{"formula": "CMgN2", "sg": "R-3m", "case": "Sc substitutional on Mg (ScMg)", "xc": "r2SCAN with HSE06 band edges", "remark": "further charges may be stable", "number of unpaired electrons in the +1 charge state": 0.00, "number of unpaired electrons in the -1 charge state": 0.00, "number of unpaired electrons in the -2 charge state": 1}